Simulation summary

LaPt4Bi (F-43m) | r²SCAN | ε_1 at 633 nm 8.2 | imaginary part of the dielectric constant at a wavelength of 633 nm 21
YPb3 (Pm-3m) | r²SCAN | ε_1 at 633 nm -18 | imaginary part of the dielectric constant at a wavelength of 633 nm 21